When holes in the valence band of Cu4Mo5O17 (space group P-1) is calculated with r²SCAN + SOC (remark: The undoped crystal's own electrons and holes change the coefficient by 10 μV/K or more up to 10¹⁸ per cm³ at 600 K and up to 10²⁰ at 900 K, and the second set's often at heavier doping and lower temperature too. Those values, of which some even have their sign reversed, hang on the gap, and on giving electrons and holes the same relaxation time. r2SCAN usually makes a gap too narrow. HSE06 gives these bands a gap of 1.66 eV; The holes are so heavy that they may hop rather than move in bands, which the calculation assumes), the S (600 K, doping 1e+18 cm⁻³) is 549 μV/K, the S (600 K, doping 1e+19 cm⁻³) is 548 μV/K, the S (600 K, doping 1e+20 cm⁻³) is 353 μV/K and the S (600 K, doping 1e+21 cm⁻³) is 160 μV/K. We ran r²SCAN + SOC on electrons in BaGaH5 (space group P21) and found that its S (600 K, doping 1e+18 cm⁻³) is -601 μV/K, its S (600 K, doping 1e+19 cm⁻³) is -404 μV/K, its S (600 K, doping 1e+20 cm⁻³) is -211 μV/K and its S (600 K, doping 1e+21 cm⁻³) is -58 μV/K. When conduction electrons in BiInF6 (space group R-3) is calculated with HSE06 + SOC, the S (600 K, doping 1e+18 cm⁻³) is -720 μV/K, the S (600 K, doping 1e+19 cm⁻³) is -521 μV/K, the S (600 K, doping 1e+20 cm⁻³) is -325 μV/K and the S (600 K, doping 1e+21 cm⁻³) is -141 μV/K. We ran HSE06 + SOC on conduction electrons in Bi4SnTe7 (space group P-3m1) and found that its S (600 K, doping 1e+20 cm⁻³) is -91 μV/K. We ran r²SCAN + SOC on conduction electrons in Ba2ZrTaS6 (space group P2_1/c) (remark: The undoped crystal's own electrons and holes change the coefficient by 10 μV/K or more up to 10²¹ per cm³ at 300 K, up to 10²¹ at 600 K and up to 10²¹ at 900 K, and the second set's often at heavier doping and lower temperature too. Those values hang on the overlap, and on giving electrons and holes the same relaxation time. r2SCAN can close a real gap. HSE06 gives these bands no gap) and found that its S (600 K, doping 1e+18 cm⁻³) is -20 μV/K, its S (600 K, doping 1e+19 cm⁻³) is -20 μV/K, its S (600 K, doping 1e+20 cm⁻³) is -20 μV/K and its S (600 K, doping 1e+21 cm⁻³) is -16 μV/K. When conduction electrons in Ca4Hf4O11 (space group Pm) is calculated with HSE06 + SOC, the S (600 K, doping 1e+18 cm⁻³) is -596 μV/K, the S (600 K, doping 1e+19 cm⁻³) is -399 μV/K, the S (600 K, doping 1e+20 cm⁻³) is -210 μV/K and the S (600 K, doping 1e+21 cm⁻³) is -78 μV/K. When conduction electrons in scandium vanadate (ScVO4) (space group P2/c) is calculated with HSE06 + SOC, the S (600 K, doping 1e+18 cm⁻³) is -790 μV/K, the S (600 K, doping 1e+19 cm⁻³) is -592 μV/K, the S (600 K, doping 1e+20 cm⁻³) is -394 μV/K and the S (600 K, doping 1e+21 cm⁻³) is -202 μV/K. When holes in the valence band of CuIn2AsTe2 (space group I-4m2) is calculated with r²SCAN + SOC (remark: The undoped crystal's own electrons and holes change the coefficient by 10 μV/K or more up to 10¹⁹ per cm³ at 300 K, up to 10¹⁹ at 600 K and up to 10²⁰ at 900 K, and the second set's often at heavier doping and lower temperature too. Those values, of which some even have their sign reversed, hang on the gap, and on giving electrons and holes the same relaxation time. r2SCAN usually makes a gap too narrow. HSE06 gives these bands a gap of 0.44 eV), the S (600 K, doping 1e+19 cm⁻³) is 155 μV/K, the S (600 K, doping 1e+20 cm⁻³) is 173 μV/K and the S (600 K, doping 1e+21 cm⁻³) is 73 μV/K. We ran r²SCAN + SOC on conduction electrons in Ba2MgSbAs (space group Cmc2_1) and found that its S (600 K, doping 1e+18 cm⁻³) is -494 μV/K, its S (600 K, doping 1e+19 cm⁻³) is -299 μV/K, its S (600 K, doping 1e+20 cm⁻³) is -132 μV/K and its S (600 K, doping 1e+21 cm⁻³) is -60 μV/K. When conduction electrons in Bi3InS6 (space group Cmc2_1) is calculated with r²SCAN + SOC (remark: The undoped crystal's own electrons and holes change the coefficient by 10 μV/K or more up to 10¹⁸ per cm³ at 900 K, and the second set's often at heavier doping and lower temperature too. Those values hang on the gap, and on giving electrons and holes the same relaxation time. r2SCAN usually makes a gap too narrow. HSE06 gives these bands a gap of 1.46 eV), the S (600 K, doping 1e+18 cm⁻³) is -656 μV/K, the S (600 K, doping 1e+19 cm⁻³) is -458 μV/K, the S (600 K, doping 1e+20 cm⁻³) is -264 μV/K and the S (600 K, doping 1e+21 cm⁻³) is -89 μV/K. We ran HSE06 + SOC on conduction electrons in PdGeSeS2 (space group C2/m) and found that its S (600 K, doping 1e+18 cm⁻³) is -590 μV/K, its S (600 K, doping 1e+19 cm⁻³) is -393 μV/K, its S (600 K, doping 1e+20 cm⁻³) is -212 μV/K and its S (600 K, doping 1e+21 cm⁻³) is -97 μV/K. When electrons in Sr3CaO4 (space group Cmmm) is calculated with r²SCAN + SOC, the S (600 K, doping 1e+18 cm⁻³) is -606 μV/K, the S (600 K, doping 1e+19 cm⁻³) is -409 μV/K, the S (600 K, doping 1e+20 cm⁻³) is -220 μV/K and the S (600 K, doping 1e+21 cm⁻³) is -74 μV/K.